In₃Ir₅S₁₂ (space group C2/c) by r²SCAN+rVV10 => unit cell volume 1610 Å³, number of atoms in the cell 80
Ba₃Nb₅O₁₄N (space group Cm) by r²SCANh => unit cell volume 1289 Å³, number of atoms in the cell 92, volume per atom 14.01 Å³